Calculated properties

* TiNbMoRu (No. 216): SCAN volume of the conventional unit cell 248.1 Å³, number of atoms in the cell 16, volume per atom 15.51 Å³
* corundum V2O3: PBEsol volume of the conventional unit cell (hexagonal axes) 281.9 Å³, number of formula units Z 6, volume per atom 9.396 Å³
* BaPdGe3 (No. 107): optB88-vdW volume of the conventional unit cell (Z = 2) 232.8 Å³
* Pr2C2Te (No. 15): r2SCAN volume of the conventional unit cell (Z = 4) 463.0 Å³
* Pb3ZrTi2O9 (No. 25): r2SCAN volume of the conventional unit cell 203.7 Å³, number of atoms in the cell 15
* NaAsF6 (No. 225): MACE-MPA-0 (machine-learned potential) volume of the conventional unit cell 557.0 Å³, number of formula units Z 4
* CdZrPbO5 (No. 2): r2SCAN volume of the conventional unit cell 222.4 Å³, number of atoms in the cell 16
* Ta3C2Si (P63/mmc): PET-OMat-S (machine-learned potential) volume of the conventional unit cell 155.1 Å³, number of atoms in the cell 12
* TmHg4Tl3 (Im-3m): r2SCAN volume of the conventional unit cell (Z = 2) 416.0 Å³, volume per atom 26.00 Å³
* VPdN2 (No. 122): PET-OMat-S (machine-learned potential) volume of the conventional unit cell 194.3 Å³, number of formula units Z 4, volume per atom 12.15 Å³
* Cs2CuAs (No. 63): HSE06 volume of the conventional unit cell (Z = 4) 571.0 Å³
* InGaSSe (Pm): PET-MAD-S 1.6+D3(BJ) (machine-learned potential) volume of the conventional unit cell 202.2 Å³, number of atoms in the cell 8
* GaSI (No. 29): optB86b-vdW volume of the conventional unit cell (12 atoms) 363.1 Å³
* NaLi3C2O6 (No. 12): SevenNet-l3i5 (machine-learned potential) volume of the conventional unit cell 262.7 Å³, number of formula units Z 2
* AgAuSn2Sb2 (No. 115): HISS volume of the conventional unit cell 157.2 Å³, number of formula units Z 1
* WPd8 (No. 139): PBEsol volume of the conventional unit cell (18 atoms) 261.7 Å³